r2SCAN+rVV10 run on Ba4 Ga1 Sb4 (space group #137) finished: plasma frequency = 1.80 eV, rms Fermi velocity = 2.91 ×10⁵ m/s, resistivity times mean free path = 45.8 ×10⁻¹⁶ Ω m², lowest plasma frequency = 1.75 eV, highest plasma frequency = 1.82 eV, resistivity times mean free path along best axis = 44.6 ×10⁻¹⁶ Ω m²
r2SCAN meta-GGA run on Cu3 Ga2 Sr2 (space group #12) finished: plasma frequency = 3.92 eV, rms Fermi velocity = 5.00 ×10⁵ m/s, resistivity times mean free path = 18.6 ×10⁻¹⁶ Ω m², lowest plasma frequency = 2.35 eV, highest plasma frequency = 5.43 eV, resistivity times mean free path along best axis = 11.0 ×10⁻¹⁶ Ω m²
r2SCAN meta-GGA run on La4 Pt1 Sn1 (space group #11) finished: plasma frequency = 1.50 eV, rms Fermi velocity = 1.78 ×10⁵ m/s, resistivity times mean free path = 42.0 ×10⁻¹⁶ Ω m², lowest plasma frequency = 1.32 eV, highest plasma frequency = 1.60 eV, resistivity times mean free path along best axis = 37.1 ×10⁻¹⁶ Ω m²
r2SCAN meta-GGA run on In3 Ir1 La1 Mg1 (space group #51) finished: plasma frequency = 3.49 eV, rms Fermi velocity = 4.99 ×10⁵ m/s, resistivity times mean free path = 21.8 ×10⁻¹⁶ Ω m², lowest plasma frequency = 3.37 eV, highest plasma frequency = 3.66 eV, resistivity times mean free path along best axis = 20.5 ×10⁻¹⁶ Ω m²
r2SCAN meta-GGA run on ordered BaMg2.5Zn1.5 (space group #72) finished: plasma frequency = 2.89 eV, rms Fermi velocity = 3.95 ×10⁵ m/s, resistivity times mean free path = 25.8 ×10⁻¹⁶ Ω m², lowest plasma frequency = 2.65 eV, highest plasma frequency = 3.24 eV, resistivity times mean free path along best axis = 21.0 ×10⁻¹⁶ Ω m²
r2SCAN meta-GGA run on Ga3 Mg3 Rh2 Ru1 (space group #189) finished: plasma frequency = 4.53 eV, rms Fermi velocity = 5.74 ×10⁵ m/s, resistivity times mean free path = 14.1 ×10⁻¹⁶ Ω m², lowest plasma frequency = 3.83 eV, highest plasma frequency = 4.84 eV, resistivity times mean free path along best axis = 12.5 ×10⁻¹⁶ Ω m²
r2SCAN meta-GGA run on Cr1 Fe1 Sb1 (space group #216) finished: plasma frequency = 3.90 eV, rms Fermi velocity = 4.14 ×10⁵ m/s, resistivity times mean free path = 14.8 ×10⁻¹⁶ Ω m², spin polarisation of current = 68 %
r2SCAN+rVV10 run on C1 Fe1 Sr1 (space group #129) finished: plasma frequency = 1.00 eV, rms Fermi velocity = 1.74 ×10⁵ m/s, resistivity times mean free path = 93.8 ×10⁻¹⁶ Ω m², lowest plasma frequency = 0.57 eV, highest plasma frequency = 1.16 eV, resistivity times mean free path along best axis = 71.6 ×10⁻¹⁶ Ω m²
r2SCAN meta-GGA run on Sr3SnRuO7 (space group I4mm) finished: plasma frequency = 1.90 eV, rms Fermi velocity = 3.24 ×10⁵ m/s, resistivity times mean free path = 49.3 ×10⁻¹⁶ Ω m², lowest plasma frequency = 0.04 eV, highest plasma frequency = 2.32 eV, resistivity times mean free path along best axis = 32.9 ×10⁻¹⁶ Ω m²
r2SCAN meta-GGA run on Sc4Ni2PdAu (space group R-3m) finished: plasma frequency = 5.24 eV, rms Fermi velocity = 5.48 ×10⁵ m/s, resistivity times mean free path = 10.3 ×10⁻¹⁶ Ω m², lowest plasma frequency = 5.21 eV, highest plasma frequency = 5.25 eV, resistivity times mean free path along best axis = 10.3 ×10⁻¹⁶ Ω m²
r2SCAN meta-GGA run on Pd5 Pt1 Y6 (space group #65) finished: plasma frequency = 5.79 eV, rms Fermi velocity = 7.01 ×10⁵ m/s, resistivity times mean free path = 10.6 ×10⁻¹⁶ Ω m², lowest plasma frequency = 5.55 eV, highest plasma frequency = 6.02 eV, resistivity times mean free path along best axis = 9.91 ×10⁻¹⁶ Ω m²
r2SCAN meta-GGA run on Al1 Mn2 V6 (space group #12) finished: plasma frequency = 2.93 eV, rms Fermi velocity = 2.23 ×10⁵ m/s, resistivity times mean free path = 13.7 ×10⁻¹⁶ Ω m², lowest plasma frequency = 1.68 eV, highest plasma frequency = 4.33 eV, resistivity times mean free path along best axis = 6.55 ×10⁻¹⁶ Ω m²
r2SCAN meta-GGA run on Au3 Ca8 Pd2 (space group #65) finished: plasma frequency = 2.64 eV, rms Fermi velocity = 3.62 ×10⁵ m/s, resistivity times mean free path = 29.0 ×10⁻¹⁶ Ω m², lowest plasma frequency = 2.49 eV, highest plasma frequency = 2.76 eV, resistivity times mean free path along best axis = 26.4 ×10⁻¹⁶ Ω m²
r2SCAN meta-GGA run on Hf1 P1 V1 (space group #62) finished: plasma frequency = 2.80 eV, rms Fermi velocity = 3.32 ×10⁵ m/s, resistivity times mean free path = 22.2 ×10⁻¹⁶ Ω m², lowest plasma frequency = 2.57 eV, highest plasma frequency = 2.92 eV, resistivity times mean free path along best axis = 20.0 ×10⁻¹⁶ Ω m²
r2SCAN meta-GGA run on Mg3 Sc1 (space group #221) finished: plasma frequency = 3.61 eV, rms Fermi velocity = 3.23 ×10⁵ m/s, resistivity times mean free path = 14.5 ×10⁻¹⁶ Ω m²
r2SCAN meta-GGA run on Au1 O7 Y4 (space group #12) finished: plasma frequency = 2.26 eV, rms Fermi velocity = 8.14 ×10⁵ m/s, resistivity times mean free path = 77.9 ×10⁻¹⁶ Ω m², lowest plasma frequency = 0.01 eV, highest plasma frequency = 3.91 eV, resistivity times mean free path along best axis = 26.0 ×10⁻¹⁶ Ω m²
r2SCAN meta-GGA run on MgPdGa (space group P-6m2) finished: plasma frequency = 6.51 eV, rms Fermi velocity = 10.2 ×10⁵ m/s, resistivity times mean free path = 12.1 ×10⁻¹⁶ Ω m², lowest plasma frequency = 4.96 eV, highest plasma frequency = 7.16 eV, resistivity times mean free path along best axis = 10.2 ×10⁻¹⁶ Ω m²
r2SCAN meta-GGA run on SrAgZn (space group Imm2) finished: plasma frequency = 4.32 eV, rms Fermi velocity = 5.96 ×10⁵ m/s, resistivity times mean free path = 17.2 ×10⁻¹⁶ Ω m², lowest plasma frequency = 2.97 eV, highest plasma frequency = 5.42 eV, resistivity times mean free path along best axis = 11.7 ×10⁻¹⁶ Ω m²
r2SCAN meta-GGA run on Au1 Hf3 Mo2 (space group #123) finished: plasma frequency = 4.67 eV, rms Fermi velocity = 4.31 ×10⁵ m/s, resistivity times mean free path = 10.4 ×10⁻¹⁶ Ω m², lowest plasma frequency = 3.37 eV, highest plasma frequency = 5.20 eV, resistivity times mean free path along best axis = 8.43 ×10⁻¹⁶ Ω m²
r2SCAN meta-GGA run on As4 Ir3 La2 Ni1 (space group #115) finished: plasma frequency = 3.38 eV, rms Fermi velocity = 4.21 ×10⁵ m/s, resistivity times mean free path = 20.2 ×10⁻¹⁶ Ω m², lowest plasma frequency = 1.94 eV, highest plasma frequency = 3.90 eV, resistivity times mean free path along best axis = 15.2 ×10⁻¹⁶ Ω m²
r2SCAN meta-GGA run on Ag1 Pt4 Y1 (space group #216) finished: plasma frequency = 4.96 eV, rms Fermi velocity = 4.42 ×10⁵ m/s, resistivity times mean free path = 10.9 ×10⁻¹⁶ Ω m²
r2SCAN meta-GGA run on Mg7Ag3 (space group C2/m) finished: plasma frequency = 6.32 eV, rms Fermi velocity = 10.7 ×10⁵ m/s, resistivity times mean free path = 14.0 ×10⁻¹⁶ Ω m², lowest plasma frequency = 6.04 eV, highest plasma frequency = 6.79 eV, resistivity times mean free path along best axis = 12.3 ×10⁻¹⁶ Ω m²
r2SCAN+U+rVV10 run on K2LiCu2Cl6 (space group C2/m) finished: plasma frequency = 1.09 eV, rms Fermi velocity = 1.78 ×10⁵ m/s, resistivity times mean free path = 74.3 ×10⁻¹⁶ Ω m², lowest plasma frequency = 0.09 eV, highest plasma frequency = 1.86 eV, resistivity times mean free path along best axis = 25.7 ×10⁻¹⁶ Ω m²
r2SCAN meta-GGA run on In2 Mg3 Rh2 (space group #166) finished: plasma frequency = 5.18 eV, rms Fermi velocity = 6.63 ×10⁵ m/s, resistivity times mean free path = 12.9 ×10⁻¹⁶ Ω m², lowest plasma frequency = 3.60 eV, highest plasma frequency = 5.81 eV, resistivity times mean free path along best axis = 11.0 ×10⁻¹⁶ Ω m²